- Mg2TiTa2N6 (C2/m): HSE06 + SOC electrical conductivity per relaxation time σ/τ of the undoped material in its most conductive direction at 900 K 0.00038 ×10¹⁸ per Ω m s, electrical conductivity divided by relaxation time (undoped, second-best conducting axis, 900 K) 0.00032 ×10¹⁸ per Ω m s, undoped electrical conductivity normalised by relaxation time τ (third principal axis, 900 K) 0.00015 ×10¹⁸ per Ω m s
- ZrTe5 (Cm): HSE06 + SOC electrical conductivity per relaxation time σ/τ of the undoped material at room temperature 0.0043 ×10¹⁸ per Ω m s, electrical conductivity per relaxation time σ/τ of the undoped material at 600 K 0.29 ×10¹⁸ per Ω m s, electrical conductivity per relaxation time σ/τ of the undoped material at 900 K 1.6 ×10¹⁸ per Ω m s
- La2AuP2O (C2/m): HSE06 + SOC electrical conductivity per relaxation time σ/τ of the undoped material at room temperature 0.081 ×10¹⁸ per Ω m s, electrical conductivity per relaxation time σ/τ of the undoped material at 600 K 1.2 ×10¹⁸ per Ω m s, electrical conductivity per relaxation time σ/τ of the undoped material at 900 K 3.7 ×10¹⁸ per Ω m s
- AgZn2AlTe4 (I-42m): r2SCAN + SOC electrical conductivity per relaxation time σ/τ of the undoped material at 900 K 0.00055 ×10¹⁸ per Ω m s